{"compound": "cubanite (CuFe2S3)", "space_group": "Pnma", "method": "rVV10", "formation energy [eV/atom]": -0.41}
{"compound": "Sc4RhPd2In", "space_group": "R-3m", "method": "DFT (r2SCAN)", "theoretical band gap [eV]": 0.00}
{"compound": "TiNb4C4", "space_group": "C2/m", "method": "DFT (r2SCAN)", "density [g/cm³]": 7.12, "energy above competing phases [meV/atom]": 0, "cohesive energy [eV/atom]": 7.51, "states at Fermi level [per eV per atom]": 0.37}
{"compound": "copper(II) gallate (CuGa2O4)", "space_group": "I4_1/amd", "method": "r²SCAN+U", "density [g/cm³]": 6.20, "energy above competing phases [meV/atom]": 51, "measured": "CuGa2O4 (spinel, Fd-3m): density = 6.17 g/cm³ (X-ray density)"}